Calculated properties

Calculations on BaF2 (space group P4/nmm) (compare: structure) with PBE against the same structure yield an energy with respect to the lower-energy polymorph reported for the trial (PBE) of 76 meV/atom.